Computed values

Formula & Symmetry & Theory & Result \\
\hline
hexagonal Mg$_3$Pd$_2$Y & P6/mmm & DFT-r2SCAN & nearest neighbours (Mg–Pd) 2.70 Å; nearest neighbours (Y–Pd) 3.27 Å \\
tetragonal Ac$_2$Hf$_3$K$_2$O$_{10}$ & I4/mmm & DFT-r2SCAN & nearest neighbours (Hf–O) 1.90 Å; nearest neighbours (Ac–O) 2.64 Å; nearest neighbours (K–O) 2.66 Å \\
K2Li2PaS4 & C2/m & DFT-r2SCAN & nearest neighbours (Li–S) 2.43 Å; nearest neighbours (Pa–S) 2.74 Å; nearest neighbours (K–S) 3.28 Å \\
NpOF & Pmmn & DFT-r2SCAN & nearest neighbours (Np–O) 2.32 Å; nearest neighbours (Np–F) 2.53 Å \\
monoclinic Cs$_3$HO$_8$Se$_2$ & C2/m & DFT-r2SCAN & nearest neighbours (H–O) 1.22 Å; nearest neighbours (Se–O) 1.63 Å; nearest neighbours (Cs–O) 3.10 Å \\
NbO2Br & Pnma & r²SCAN+rVV10 & nearest neighbours (Nb–O) 1.80 Å; nearest neighbours (Nb–Br) 2.76 Å \\
tetragonal P$_2$ScTi$_2$Zr & I4mm & DFT-r2SCAN & nearest neighbours (Ti–Ti) 2.62 Å; nearest neighbours (Ti–P) 2.63 Å; nearest neighbours (Sc–P) 2.72 Å; nearest neighbours (Zr–P) 2.72 Å \\
Rb2Tl2PbCl6 & C2/m & r²SCAN+rVV10 & nearest neighbours (Pb–Cl) 2.90 Å; nearest neighbours (Tl–Cl) 3.14 Å; nearest neighbours (Rb–Cl) 3.22 Å \\
cubic CdCl$_6$Cs$_2$Mn & Fm$\bar{3}$m & r²SCAN+U+rVV10 & nearest neighbours (Mn–Cl) 2.53 Å; nearest neighbours (Cd–Cl) 2.62 Å; nearest neighbours (Cs–Cl) 3.64 Å \\
cubic AgPt$_4$Y & F$\bar{4}$3m & DFT-r2SCAN & nearest neighbours (Pt–Pt) 2.65 Å; nearest neighbours (Pt–Ag) 3.12 Å; nearest neighbours (Y–Pt) 3.12 Å \\
monoclinic BiIO$_2$Zn & P2$_1$/m & r²SCAN+rVV10 & nearest neighbours (Zn–O) 1.96 Å; nearest neighbours (Bi–O) 2.14 Å; nearest neighbours (Zn–I) 2.62 Å \\
triclinic BGd$_3$O$_3$S$_3$ & P$\bar{1}$ & DFT-r2SCAN & nearest neighbours (B–O) 1.37 Å; nearest neighbours (Gd–O) 2.27 Å; nearest neighbours (Gd–S) 2.76 Å \\
Sr3ZnNiO6 & R-3c & r²SCAN+U & nearest neighbours (Ni–O) 1.90 Å; nearest neighbours (Zn–O) 2.16 Å; nearest neighbours (Sr–O) 2.51 Å \\
orthorhombic CoRh$_2$Sr$_2$ & Immm & DFT-r2SCAN & nearest neighbours (Co–Rh) 2.53 Å; nearest neighbours (Sr–Rh) 3.13 Å \\
AlH2P3O10 & P21/c & DFT-r2SCAN & nearest neighbours (H–O) 0.98 Å; nearest neighbours (P–O) 1.49 Å; nearest neighbours (Al–O) 1.84 Å \\
monoclinic GaPd$_3$Y$_3$ & C2/m & DFT-r2SCAN & nearest neighbours (Pd–Ga) 2.49 Å; nearest neighbours (Pd–Pd) 2.84 Å; nearest neighbours (Y–Pd) 2.92 Å; nearest neighbours (Y–Ga) 2.99 Å \\
orthorhombic As$_4$Ca$_3$In$_2$ & Pnnm & r²SCAN+rVV10 & nearest neighbours (In–As) 2.64 Å; nearest neighbours (Ca–As) 2.92 Å \\
rhombohedral Ge$_2$Ir$_3$Mg$_2$ & R$\bar{3}$m & DFT-r2SCAN & nearest neighbours (Ir–Ge) 2.48 Å; nearest neighbours (Mg–Ir) 2.74 Å \\
Cs3Ag2InF9 & P-3m1 & DFT-r2SCAN & nearest neighbours (In–F) 2.09 Å; nearest neighbours (Ag–F) 2.25 Å; nearest neighbours (Cs–F) 3.08 Å \\
monoclinic Ag$_3$Br$_6$F$_2$Pt & C2/m & r²SCAN+rVV10 & nearest neighbours (Ag–F) 2.09 Å; nearest neighbours (Pt–Br) 2.47 Å \\
Zr2RuGa8 & P4/mmm & DFT-r2SCAN & nearest neighbours (Ru–Ga) 2.48 Å; nearest neighbours (Ga–Ga) 2.73 Å; nearest neighbours (Zr–Ga) 2.90 Å \\
WMn4Al & F-43m & DFT-r2SCAN & nearest neighbours (Mn–Mn) 2.36 Å; nearest neighbours (Mn–Al) 2.79 Å; nearest neighbours (W–Mn) 2.79 Å \\
HfNi3 & R-3m & DFT-r2SCAN & nearest neighbours (Ni–Ni) 2.43 Å; nearest neighbours (Hf–Ni) 2.62 Å \\
Ca5PbSe6 & C2/m & r²SCAN+rVV10 & nearest neighbours (Ca–Se) 2.92 Å; nearest neighbours (Pb–Se) 3.04 Å \\
monoclinic AsF$_8$Sb & P2$_1$/m & r²SCAN+rVV10 & nearest neighbours (As–F) 1.72 Å; nearest neighbours (Sb–F) 1.86 Å \\
monoclinic I$_6$NbRb$_2$ & C2/m & r²SCAN+rVV10 & nearest neighbours (Nb–I) 2.77 Å; nearest neighbours (Rb–I) 3.70 Å \\
La2Rh3IrSb4 & P-4m2 & DFT-r2SCAN & nearest neighbours (Rh–Sb) 2.59 Å; nearest neighbours (Ir–Sb) 2.67 Å; nearest neighbours (La–Sb) 3.44 Å \\
monoclinic C$_{12}$H$_{18}$N$_2$O$_2$ & P2$_1$/c & r²SCAN+rVV10 & nearest neighbours (C–H) 1.09 Å; nearest neighbours (C–O) 1.23 Å; nearest neighbours (C–N) 1.34 Å \\
Sr2(HF2)(PF6)F2 & P-1 & DFT-r2SCAN & nearest neighbours (H–F) 1.14 Å; nearest neighbours (P–F) 1.61 Å; nearest neighbours (Sr–F) 2.39 Å \\
rhombohedral F$_6$HfMg & R$\bar{3}$ & DFT-r2SCAN & nearest neighbours (Mg–F) 1.98 Å; nearest neighbours (Hf–F) 2.00 Å \\
triclinic La$_2$O$_8$RhRu & P$\bar{1}$ & DFT-r2SCAN & nearest neighbours (Rh–O) 1.91 Å; nearest neighbours (Ru–O) 1.92 Å; nearest neighbours (La–O) 2.34 Å \\
Ce2(SeO3)3 & Pnma & r²SCAN+U & nearest neighbours (Se–O) 1.69 Å; nearest neighbours (Ce–O) 2.46 Å \\